DFT results

| Compound | Symmetry | Functional | Result |
|---|---|---|---|
| tetragonal V2NiSi2 | P4/mbm, No. 127 | PET-OMat-S (machine-learned potential) | formation energy from the elements -0.45 eV per atom |
| triclinic Rb6CuSi2O8 | P-1, No. 2 | r²SCAN+U | AFM ordering temperature (TN) 1.7 K; magnetic transition temperature from mean-field theory (MFT) 3.2 K; paramagnetic Curie temperature θp -3.0 K; magnon bandwidth 1.7 meV; maximum magnon velocity 1.6 km/s; minimum spin-wave velocity 0.20 km/s |
| tetragonal Ta5Cr4Fe | P4/mmm, No. 123 | r2SCAN | G 90.5 GPa; Young's modulus E 237 GPa; Poisson's ratio ν 0.31; mass per unit volume 13.2 g cm⁻³; bulk modulus 210 GPa; universal anisotropic index 0.28 |
| SrFeB | P4/nmm | r²SCAN+rVV10 | interband ε2 at 3 eV 6.6; interband ε2 at 5 eV 4.2 |